When Ir3SmB2 (P6/mmm) is calculated with r2SCAN, the mean Bader basin volume (Sm) is 15.8 Å³, the mean Bader basin volume (Ir) is 17.1 Å³ and the mean Bader basin volume (B) is 7.1 Å³.
We ran r2SCAN+rVV10 on MnThPo3 (Cmcm) and found that its bulk modulus is 53 GPa.
We ran r2SCAN on AlTi2C (R-3m) and found that its interband ε2 (0.5 eV) is 33, its interband ε2 (0.75 eV) is 35, its interband ε2 (1 eV) is 27, its interband ε2 (1.25 eV) is 19, its interband ε2 (1.5 eV) is 19 and its interband ε2 (2 eV) is 21.
When Co2CuCaF8 (Cmmm) is calculated with r2SCAN+U, the energy above hull is 60 meV/atom and the density is 4.08 g/cm³.
When Zn2YO6 (P-31m) (lattice parameters set to YMn2O6 values) is calculated with r2SCAN, the reflectance at 589 nm is 58.77 %, the refractive index at 589 nm is 1.483, the extinction coefficient at 589 nm is 2.868, the refractive index at 193 nm is 1.448 and the extinction coefficient at 193 nm is 0.098.
We ran r2SCAN+U on V2GaInO6 (P-6m2) and found that its energy of formation is -2.10 eV/atom.
We ran r2SCAN on Zn6Au5La3 (Immm) and found that its states at Fermi level with spin-orbit coupling is 0.46 per eV per atom.
When Heusler InMnCu2 is calculated with revPBE+D3, the spin moment of Mn is 3.54 μB.
We ran PET-OMat-S (machine-learned potential) on VAu (P4/nmm) (on the lattice of TiAu) and found that its lowest optical phonon at the zone centre (negative if imaginary) is 55.02 cm⁻¹.
When CaYIr4Ge4 (P4/mmm) is calculated with r2SCAN, the unscreened plasma energy of free electrons is 4.27 eV, the least unscreened plasma energy over polarisations is 3.68 eV, the lowest plasmon is 16.28 eV, the sunlight absorbed by an opaque piece is 49 %, the daylight through a 10 nm film is 33 % and the width of hyperbolic range is 0.00 eV.
When elpasolite YNaRb2F6 (Fm-3m) is calculated with r2SCAN, the r2SCAN gap without the coupling is 7.60 eV.
We ran r2SCAN on Y in hcp Co at 650 K and found that its free energy of segregation to grain boundaries is -1.470 eV, its segregation energy at the deepest site is -1.341 eV and its volume added per dissolved atom is 15.022 Å³.
When AuNbTiTa (P4mm) is calculated with SOGGA11, the lowest optical phonon at the zone centre (negative if imaginary) is 87.86 cm⁻¹.
When ordered ScHf2.5Zr2.5 (C2/m) is calculated with r2SCAN, the resistivity times mean free path along worst axis is 13.8 ×10⁻¹⁶ Ω m².
When Li3HTe (Pm-3m) is calculated with r2SCAN, the calculated least direct gap with spin-orbit coupling is 4.19 eV.
When ordered Hf0.5Ti0.5Pd3 (P4/mmm) is calculated with r2SCAN, the bulk modulus is 196 GPa.
When Cr3C2 (Cmcm) is calculated with AM05, the density of states within about 0.2 eV of the Fermi level is 0.713 states/eV per atom.
We ran HSE06 + spin-orbit coupling on holes in Mg3WO6 (R-3) (remark: The holes are so heavy that they may hop rather than move in bands, which the calculation assumes) and found that its highest power factor over relaxation time (300 K) is 14 ×10¹⁰ W/(m K² s), its highest power factor over relaxation time (600 K) is 17 ×10¹⁰ W/(m K² s) and its highest power factor over relaxation time (900 K) is 18 ×10¹⁰ W/(m K² s).
We ran r2SCAN on AgPdSr (Cmcm) and found that its quadrupole coupling size (Pd) is 132 MHz, its highest NQR line (Pd) is 36.1 MHz, its field gradient Vzz (Ag) is 12.1 ×10²¹ V/m² and its field gradient's asymmetry (Ag) is 0.19.
When Cr3W4V (P4/mmm) is calculated with r2SCAN, the shear modulus is 126 GPa, the Young's modulus is 330 GPa, the Poisson ratio is 0.31, the density is 14.1 g/cm³, the hydrostatic bulk modulus is 289 GPa and the universal anisotropy index is 0.21.
When ThCr2Si2-type Ir2HoSi2(001) surface (a half layer of Ho termination above Si) is calculated with r2SCAN, the tensile surface stress averaged over directions is 0.8 N/m.
When ordered GaP0.6As0.4 (I-4m2) is calculated with LDA, the volume is 20.7 Å³/atom.
We ran rev-vdW-DF2 on Sn3S2Te4 (P3m1) and found that its density of states within about 0.2 eV of the Fermi level is 0.478 states/eV per atom.
We ran r2SCAN+rVV10 on LuO2H2Cl (Pnma) and found that its electrons per atom (filled shells, H 1s) is 0.3, its band centre from the valence band top (filled shells, H 1s) is -5.71 eV, its electrons per atom (filled shells, Cl 3p) is 5.5 and its band centre from the valence band top (filled shells, Cl 3p) is -1.50 eV.
We ran r2SCAN on Sn4AuAg11 (Pm) (closely spaced dopants) and found that its interaction energy of the pair (negative for attraction) is 0.047 eV.
When non-crystalline C0.83H0.17 (1.867 g/cc) is calculated with r2SCAN+rVV10 (remark: a learned potential made the glass), the harmonic heat capacity (500 K) is 1.40 J/(g K) and the harmonic heat capacity (600 K) is 1.60 J/(g K).
We ran HSE06, on the structure from r2SCAN on Mn2Ca3O7 (Cmc21) and found that its electronic permittivity is 5.54.
When a Si dopant on a Ga site in inverse spinel Ga2MgO4 (P4122) (4b lattice site, (x, y, z) = (0.5, 0.24, 0), growth limit where this defect forms most easily) is calculated with r2SCAN with HSE06 band edges (remark: further charges may be stable), the formation energy with Fermi level at valence band top (charge +1) is -2.80 eV and the formation energy with Fermi level at valence band top (charge 0) is 1.91 eV.
When Hf2MnCaSe6 (P2/m) is calculated with r2SCAN, the energy of formation is -1.53 eV/atom.
When YAuGa (P63/mmc) is calculated with r2SCAN, the electrons per atom (filled shells, Y 4d) is 2.0, the band centre from the Fermi level (filled shells, Y 4d) is -2.73 eV, the electrons per atom (filled shells, Au 5d) is 9.5, the band centre from the Fermi level (filled shells, Au 5d) is -5.25 eV, the electrons per atom (filled shells, Ga 4s) is 1.3 and the band centre from the Fermi level (filled shells, Ga 4s) is -6.77 eV.
We ran optB86b-vdW on B4Se3S3 (P-62c) and found that its energy of formation is -0.21 eV/atom.
We ran r2SCAN on Y2MgS4 (Pnma) and found that its distance to the next valence band is 0.04 eV.